DFT results

According to HSE06 hybrid DFT, NaBaPdH3 (P63/mmc) has a calculated E_gap of 2.3 eV.

At the DFT (PBEsol) level, SiGe (Pmma) (-0.5% biaxial strain in the (001) plane) shows an average volume per atom of 21 Å³ per atom.

According to DFT (PBE), Li2MgAg (Fm-3m) has a formation energy per atom of -0.2 eV per atom.

According to r²SCAN+U, LiFe2WO6 (No. 43) has a mass per unit volume of 6.13 g/cm3.

According to r²SCAN+rVV10, rock salt AgI (spin-paired calculation) has a formation energy per atom of -0.3 eV per atom. Experimentally, AgI (phase not stated) has a formation enthalpy of -61.84 kJ/mol (298 K).

According to VASP (PBEsol), BAs, doped with 10^18 cm⁻³ Be and 10^16 cm⁻³ O, grown at 900 °C with anion share 1 (remark: an upper limit) has a log10 of the compensating charge concentration in cm⁻³ of 12.

According to r2SCAN meta-GGA, ThNCl (P4/nmm) (temperature: 300) has a proportion of heat-carrying phonon scattering due to four-phonon interactions in an r2SCAN BTE calculation at 300 K of 10 % and a phonon mean free path at 50% cumulative lattice thermal conductivity at 300 K (BTE, r2SCAN) of 14.8 nm.

At the DFT (PBEsol) level, rock salt BaSe (No. 225) shows a calculated smallest direct gap of 2.005 eV. As measured, it has a smallest direct gap of 3.66 eV (NaCl structure, 2 K, at X).

According to r2SCAN meta-GGA, ReAlSi (No. 129) has a mass per unit volume of 9.89 g/cm3 and an energy of cohesion of 5.79 eV per atom.

According to DFT-LDA, γ-TiCu (No. 129) has a DOS within ~0.2 eV of E_F of 0.600 states/eV per atom and a Fermi-surface average of v_F of 3.843 10⁵ m/s.

According to r2SCAN meta-GGA, CrCuGa (No. 194) has a formation energy per atom of -0.1 eV per atom.

According to PBEsol with the coupling to phonons, Li3ZrP2 (No. 164) has a γ of 6.79 mJ/(mol K²).